Computed values

Compound, Space group, System, Theory, Substitution energy [eV]
Ni8In2Bi, No. 123, "substitutional Co on the Ni site (site 2 of 3), 1/32 substitution", GGA-PBEsol, 0.56